{"formula": "CeIrAl₄Sn₂", "sg": "P4/mmm", "xc": "PBEsol", "unit cell volume (8 atoms) [Å³]": 166.7, "volume per atom [Å³]": 20.84}
{"formula": "Mn₄Ta₂O₉", "sg": "P-3c1", "xc": "r²SCAN", "conventional cell volume (Z = 2) [Å³]": 348.3}